DFT results

r2SCAN+U with the gap of HSE06, with independent particles run on dysprosium ferrite orthoferrite finished: film extinction coefficient at 248 nm = 0.92, real part of the film's complex refractive index at 248 nm = 2.95
r2SCAN, with independent particles run on Bi4Rh4O13 [F-43m] finished: film extinction coefficient at 248 nm = 1.77, real part of the film's complex refractive index at 248 nm = 2.79